First-principles data

BeGaAsTe (space group R3m) | DFT-r2SCAN | high-frequency dielectric constant ε∞ (r2SCAN): 9.21